1. high-temperature clinopyroxene LiCrSi2O6: r²SCAN+U (remark: the magnetic order is undecided) total magnetic moment 0.00 μB/formula unit